We ran LAK on Li4GeO4 (Cmcm) and found that its unit-cell volume is 350.7 Å³ and its number of atoms in the cell is 36.
We ran MACE-MPA-0 (machine-learned potential) on Na3PS2Se2 (Fmm2) (remark: doubtful: it relaxed to a cell whose proportions differ from the given one's by over 8%) and found that its volume of the conventional unit cell (Z = 4) is 759.4 Å³ and its volume per atom is 23.73 Å³.
When Ga<sub>3</sub>Sb<sub>4</sub>BN<sub>8</sub> (P3m1) is calculated with PBEsol, the conventional cell volume is 230.2 Å³, the number of atoms in the cell is 16 and the volume per atom is 14.39 Å³.
We ran r2SCAN on Hf2IrSi2 (P4/mbm) and found that its cell volume (Z = 2) is 161.4 Å³ and its volume per atom is 16.14 Å³.
When Ti<sub>7</sub>Ni (Im-3m) is calculated with PET-OMat-S (machine-learned potential), the cell volume V is 257.4 Å³ and the number of atoms in the cell is 16.
When V<sub>2</sub>IrRh<sub>5</sub> (Amm2) is calculated with PET-OMAD-S (machine-learned potential), the volume of the unit cell (Z = 2) is 211.9 Å³.
We ran HSEsol on Tl<sub>4</sub>CdF<sub>6</sub> (R-3) and found that its unit cell volume (hexagonal axes) is 695.6 Å³ and its number of atoms in the cell is 33.
When PbGe<sub>2</sub>Te<sub>3</sub> (Immm) is calculated with r2SCAN, the volume of the unit cell (12 atoms) is 353.0 Å³ and the volume per atom is 29.42 Å³.
When CdHgS<sub>2</sub> (Pca2<sub>1</sub>) is calculated with r2SCAN, the conventional cell volume is 413.1 Å³, the number of formula units Z is 4 and the volume per atom is 25.82 Å³.
We ran PET-MAD-S 1.6 (machine-learned potential) on Ga2AsP (P21/m) and found that its unit cell volume (16 atoms) is 345.3 Å³.
When Sr<sub>3</sub>Mn<sub>2</sub>O<sub>5</sub>Br<sub>2</sub> (I4/mmm) is calculated with PBEsol, the unit cell volume is 392.3 Å³ and the number of formula units Z is 2.
When Ba16Ag15SiSb15Te (Amm2) is calculated with HSEsol, the cell volume V (Z = 2) is 2962 Å³.
We ran PBEsol on ZrSi<sub>5</sub>C<sub>3</sub>Ge<sub>3</sub> (P3m1) and found that its unit cell volume (Z = 1) is 195.3 Å³.
We ran r2SCAN on In<sub>2</sub>Al<sub>3</sub>Sb<sub>4</sub>As (R3m) and found that its cell volume V (hexagonal axes) is 910.0 Å³ and its number of formula units Z is 3.
We ran PET-OMat-S (machine-learned potential) on La4Fe4AlGa (C2) and found that its volume of the conventional unit cell is 421.7 Å³ and its number of atoms in the cell is 20.
When ZnIn<sub>2</sub>SnN<sub>4</sub> (I-4) is calculated with r2SCAN+rVV10, the cell volume (Z = 2) is 230.2 Å³.
We ran vdW-DF-C09 on SnHfNb<sub>2</sub>S<sub>8</sub> (P2/m) and found that its conventional cell volume is 243.4 Å³ and its number of formula units Z is 1.
We ran PBEsol on Mg<sub>5</sub>PdIn<sub>2</sub> (I4/mmm) and found that its cell volume is 318.7 Å³ and its number of atoms in the cell is 16.
We ran PBE on beta-Sn<sub>3</sub>N<sub>4</sub> and found that its cell volume V is 240.2 Å³ and its number of formula units Z is 2.
When Li<sub>3</sub>NiH<sub>5</sub> (P4/mmm) is calculated with r2SCAN, the cell volume V is 71.01 Å³ and the number of atoms in the cell is 9.
When TlBaO<sub>2</sub>Br (C2/m) is calculated with r2SCAN, the cell volume is 485.8 Å³ and the number of formula units Z is 4.
When inverse spinel CuFe<sub>2</sub>O<sub>4</sub> (Imma) is calculated with r2SCAN, the unit cell volume is 292.9 Å³ and the number of formula units Z is 4.
We ran PBEsol on ZrTaFe7 (Cm) and found that its volume of the unit cell is 227.1 Å³ and its number of atoms in the cell is 18.
When MgCdZn2S4 (R3m) is calculated with MACE-MPA-0 (machine-learned potential), the volume of the unit cell (hexagonal axes, 24 atoms) is 537.6 Å³ and the volume per atom is 22.40 Å³.